amorphous InGaZnO4, interstitial Mg, mean over sites, Fermi level at the valence band's top, against hcp Mg
functional: r2SCAN
remark: the same calculation in HSE06 failed its lab check; a learned potential made the glass
defect formation energy (q = +2): -5.54 eV

MnPd3O8 in R-3m, #166
functional: r2SCAN
hull distance: 45 meV atom⁻¹
atomization energy per atom: 3.98 eV per atom
density ρ: 5.57 g cm⁻³

SrBON (11-20) surface in R3c, #161
functional: r2SCAN
remark: a learned potential puts a cut that couldn't be used 0.16 J/m² lower
surface semilocal EA: -1.60 eV
surface ionisation potential from a semi-local functional: 2.33 eV

AgPu4O12 in P-1, #2
functional: r2SCAN+U
⟨q_Bader⟩(Ag): 1.17 e
⟨q_Bader⟩(Pu): 2.65 e
⟨q_Bader⟩(O): -0.98 e